V2MgK2O7 (#136)
functional: DFT (r2SCAN)
r2SCAN band gap without spin-orbit coupling: 4.06 eV

MoCu2Se4 (#111)
functional: DFT (r2SCAN)
r2SCAN band gap without spin-orbit coupling: 0.85 eV